First-principles data

Fe3Cr3W8N16 (R-3m) by r²SCAN => cell volume V (hexagonal axes) 909.0 Å³, number of formula units Z 3, volume per atom 10.10 Å³
LaNi2In (R-3m) by optB88-vdW => conventional cell volume (hexagonal axes, Z = 3) 241.7 Å³
ScGa3N4 (Pm-3m) by PET-OMAD-S (machine-learned potential) => unit cell volume 79.87 Å³, number of formula units Z 1
ZnHfN2 (I-42d) by MACE-MPA-0+D3(BJ) (machine-learned potential) => unit cell volume (Z = 4) 213.2 Å³
Pb2CoN2 (I4/mmm) by GGA-PBEsol (remark: not the ground state) => unit-cell volume 166.5 Å³, number of formula units Z 2
YAgSe2 (P-3m1) by HSE06 => volume of the conventional unit cell (4 atoms) 96.95 Å³, volume per atom 24.24 Å³
BaDy2NiO5 (Immm) by r²SCAN => unit-cell volume (18 atoms) 244.1 Å³
Y2NiAg (Amm2) by HSE06 => cell volume V 180.5 Å³, number of atoms in the cell 8
Ba2PtSn (P21/m) by r²SCAN => unit-cell volume 283.6 Å³, number of formula units Z 2
KNaY2Se4 (R-3m) by r2SCAN+rVV10 => cell volume (hexagonal axes, 24 atoms) 643.9 Å³, volume per atom 26.83 Å³
CaAcAgSi2 (Cmcm) by r²SCAN => unit-cell volume 495.2 Å³, number of formula units Z 4
Ca2PdAu3Cd2 (P3m1) by r²SCAN => unit cell volume 173.0 Å³, number of formula units Z 1
NbAs (niobium monoarsenide) (P-6m2) by GGA-PBEsol => unit cell volume 34.36 Å³, number of atoms in the cell 2, volume per atom 17.18 Å³
GeSi5 (P2/c) by LDA => unit cell volume (12 atoms) 240.5 Å³
ZnSe (P42/mnm) by LDA => volume of the conventional unit cell (Z = 4) 183.7 Å³
Cs2Cd3Te4 (Ibam) by r²SCAN => unit cell volume (Z = 4) 1420 Å³, volume per atom 39.45 Å³